Computed values

CsCrBr$_{3}$ (I4/mcm)
functional: r²SCAN+U+rVV10
computed energy gap: 0.00 eV

PbY$_{2}$O$_{2}$ (I4/mmm)
functional: DFT-r2SCAN
computed energy gap: 0.00 eV